When monoclinic Ba2GeTe2Se2 (space group No. 11) is calculated with r²SCAN+rVV10, the magnetization M is 0.00 Bohr magnetons per atom. We ran HSE06 hybrid DFT on cubic RuTmBa2O6 (space group No. 225) and found that its high-frequency dielectric constant ε_∞ is 5.03, its RI is 2.24, its birefringence magnitude is 0.000, its below-gap reflectance is 0.147 and its electronic contribution to the polarizability is 19.5 Å³ per formula unit. When PaSnBr6 (space group C2/m) is calculated with r²SCAN+rVV10, the effective mass of electrons in the layer plane is 4.7 m0, the electron DOS effective mass is 9.6 m0, the N_C (300 K) is 7.4e+20 cm⁻³, the gap to the next-higher conduction band in the same spin channel is 0.06 eV, the density-of-states mass m_d* for holes is 22 m0 and the effective density of states in the valence band at 300 K is 2.6e+21 cm⁻³. When trigonal ZnBaOTe (space group No. 156) is calculated with r²SCAN+rVV10, the electron effective mass in the ab plane is 0.16 m0 and the electron mass parallel to the c-axis is 0.76 m0. When Ti3SnCN (space group P-3m1) is calculated with r2SCAN meta-GGA, the N NQCC (absolute value) is 0.058 MHz and the N NQR frequency ν_NQR (highest line) is 0.043 MHz. When cubic RuScK2O6 (space group No. 225) is calculated with r²SCAN+SOC, the electronic DOS in a window of about ±0.4 eV centered on the Fermi energy is 0.392 states/eV per atom. We ran r2SCAN meta-GGA on the Ta 4f core level of Ti7TaC8 (space group Fm-3m) (reference: tantalum, in space group 229) and found that its binding energy relative to the Fermi level is 23.05 eV, its core-level binding energy shift is 1.45 eV, its initial-state core-level shift is 0.93 eV and its final-state relaxation component of ΔBE is 0.52 eV. When amorphous NbZrOx (Nb:Zr = 61:39) is calculated with r²SCAN with HSE06's shift (remark: a learned potential made the glass), the calculated Tauc optical gap is 4.242 eV and the optical constant n at 633 nm is 2.209. We ran r2SCAN meta-GGA on BaMg2Ga (space group P4/nmm) and found that its mean net atomic charge of Ba from Bader analysis is 1.07 e, its mean net atomic charge of Mg from Bader analysis is 0.71 e and its mean net atomic charge of Ga from Bader analysis is -2.49 e. When tetragonal Ni2Fe2Co3Mn (space group No. 115) is calculated with DFT-LDA (remark: not the ground state; doubtful), the single-crystal elastic constant C13 is 178.2 GPa, the single-crystal elastic constant C33 is 342.5 GPa, the single-crystal elastic constant C44 is 184.5 GPa, the largest local magnetic moment (spin contribution) is 2.115 μB, the MCA energy (positive for easy-axis anisotropy) is 0.019 meV/atom and the magnetocrystalline anisotropy constant K (K > 0 for an easy axis) is 0.299 MJ/m³. When rhombohedral Ga3ScO6 (space group No. 146) (carriers: electrons) is calculated with PBEsol, with HSE06's band energies, the best-axis electron mobility from a full-matrix-element calculation is 290 cm²/Vs, the μ_e ⊥ c (tetragonal, trigonal or hexagonal) is 290 cm²/Vs, the electron mobility along the c axis of a tetragonal, trigonal or hexagonal crystal is 240 cm²/Vs, the weighted electron mobility μ(m*_DOS/m_e)^(3/2) is 52 cm²/Vs, the electron momentum relaxation time is 53 fs and the thermopower magnitude at an electron density of 10¹⁸ cm⁻³ from the same model is 300 uV/K. When cubic Ga3OsTb (space group No. 221) is calculated with r2SCAN meta-GGA, the ρ(300 K) is 46.0 μΩ·cm. We ran r²SCAN+rVV10 with HSE06 band edges on the cubic GaN(110)/tetragonal InGaP2(112) [zincblende (110)] interface and found that its hole barrier from GaN into InGaP2 is -1.52 eV and its electron barrier from InGaP2 into GaN is -0.30 eV. We ran Stillinger-Weber (force field) on Cd2Zn2STe3 (space group R3m) and found that its incompressibility is 52 GPa. We ran SevenNet-l3i5 (machine-learned potential) on tetragonal RuBaO4 (space group No. 141) and found that its modulus of rigidity (Hill average) is 14.09 GPa, its modulus of elasticity (Hill average) is 38.34 GPa, its Poisson's ratio from the Hill-averaged bulk and shear moduli is 0.360, its polycrystalline longitudinal elastic wave velocity v_l is 3.903 km s⁻¹, its S-wave velocity of the polycrystalline material is 1.823 km s⁻¹ and its θ_D from the mean sound velocity is 226.1 K. When monoclinic Ga2PdSr2 (space group No. 12) is calculated with r2SCAN meta-GGA, the elastic stiffness constant C11 is 51.1 GPa, the elastic stiffness constant C12 is 34.6 GPa, the elastic stiffness constant C13 is 28.6 GPa, the elastic stiffness constant C22 is 53.5 GPa, the elastic stiffness constant C23 is 47.4 GPa and the elastic stiffness constant C33 is 71.4 GPa. We ran r2SCAN meta-GGA on hexagonal YBaSi4N7 (space group No. 186) (temp. 300 K) and found that its phonon thermal conductivity in the a direction inside one 100 nm grain is 5.2 W/m·K, its lattice thermal conductivity along the b axis within a single 100 nm grain is 5.2 W/m·K and its κ_L along c in a single 100 nm grain is 5.4 W/m·K. We ran DFT (PBEsol) on Ti3HfC3N (space group Amm2) and found that its ρ(300 K) is 14.8 μΩ·cm. When tetragonal NaBa4CuO10C2 (space group No. 121) is calculated with r2SCAN meta-GGA, the √⟨u_c²⟩ of Na at 298 K is 0.097 Å, the rms thermal displacement of Na atoms normal to the c axis at 298 K is 0.088 Å, the √⟨u_c²⟩ of Ba at 298 K is 0.090 Å, the rms thermal displacement of Ba atoms normal to the c axis at 298 K is 0.089 Å, the √⟨u_c²⟩ of Cu at 298 K is 0.081 Å and the rms thermal displacement of Cu atoms normal to the c axis at 298 K is 0.066 Å. We ran RPA+ on HSE06's orbitals on Fe_{i} diffusion in AlN (wurtzite, net charge 0, unpaired electrons: 2) (remark: 2 of the search's elastic bands or relaxations gave no result, which could hide a lower path; r2SCAN's value in the smaller cell, where this and the later corrections are taken, differs from the larger cell's by 0.24 eV; this method missed its lab check) and found that its E_m in the (0 0 1) plane is 1.17 eV. We ran HSEsol on monoclinic ordered Si0.5Sn0.25Ge0.25 (space group No. 9) and found that its softest optical mode frequency at q = 0 (negative if unstable) is 78.76 cm-1. We ran r2SCAN meta-GGA on tetragonal ordered AlTe0.5S0.5 (space group No. 123) (using the Ga2TeS cell parameters) and found that its electronic DOS in a window of about ±0.2 eV centered on the Fermi energy is 0.330 states/eV per atom and its mean Fermi speed is 8.879 10⁵ m/s. When Ni2SnSb (space group Pmmn) is calculated with r2SCAN meta-GGA (remark: metallic, and in good metals electrons carry most of the heat), the ratio of bulk modulus to shear modulus is 2.13, the longitudinal elastic wave velocity (v_l) is 4.88 km s⁻¹, the shear wave velocity is 2.62 km s⁻¹, the v_m is 2.93 km s⁻¹, the Debye characteristic temperature is 339 K and the amorphous limit of the lattice thermal conductivity is 0.85 W/m·K. We ran r2SCAN meta-GGA on hexagonal Nb2Ti3Ge3 (space group No. 193) and found that its magnetization M is 0.00 Bohr magnetons per atom. When orthorhombic Fr2TeS2 (space group No. 36) is calculated with r²SCAN+rVV10, the V/N is 37.3 Å³/atom. When tetragonal AuPt2 (space group No. 139) is calculated with r2SCAN meta-GGA, the unscreened Drude plasma energy is 6.38 eV, the lowest of the three principal unscreened plasma energies is 5.76 eV, the plasmonic FOM (−Re ε/Im ε) at 633 nm is 0.86, the solar absorptance α_s (opaque) is 26 %, the VLT (10 nm film) is 22 % and the bandwidth of hyperbolic dispersion is 0.00 eV. We ran r2SCAN meta-GGA on rhombohedral Fe9Zr2Hf (space group No. 166) and found that its magnetization M is 1.50 Bohr magnetons per atom. We ran r²SCAN and r²SCAN+rVV10 on triclinic Na2B2O4(OH)4·6H2O (space group No. 2) and found that its high-frequency dielectric constant ε_∞ is 2.23, its ionic part of the relative permittivity is 2.81, its RI is 1.49, its birefringence magnitude is 0.082, its below-gap reflectance is 0.039 and its electronic contribution to the polarizability is 19.3 Å³ per formula unit. When RbTiO(PO4) (space group Pna21) is calculated with r2SCAN meta-GGA, the mean net atomic charge of Rb from Bader analysis is 0.89 e, the mean net atomic charge of Ti from Bader analysis is 2.39 e, the mean net atomic charge of P from Bader analysis is 3.88 e and the mean net atomic charge of O from Bader analysis is -1.43 e. We ran r²SCAN+rVV10 with HSE06 band edges on Se_{Te} in tetragonal Ga2TeSe2 (space group No. 109) (defect formation energy minimized over growth conditions) (remark: further charges may be stable) and found that its defect formation enthalpy with the Fermi energy at midgap is 0.18 eV. When v_{O} in calcite-type MgCO3 is calculated with HSE06 hybrid DFT, the (+2/+1) level relative to the valence band maximum is 2.24 eV, the (+2/+1) level's depth below the conduction band minimum is 4.92 eV, the (+1/0) level relative to the valence band maximum is 2.86 eV, the donor ionization energy (+1/0) is 4.30 eV, the acceptor ionization energy (0/-1) is 6.38 eV and the (0/-1) level's depth below the conduction band minimum is 0.78 eV. We ran r²SCAN+rVV10 with HSE06 band edges on orthorhombic ZrSi(010)/tetragonal SnF4(001) (remark: this method failed a lab check: a barrier's change between two metals on one substrate) and found that its n-type Schottky barrier height is 0.17 eV and its p-type Schottky barrier height is 5.37 eV.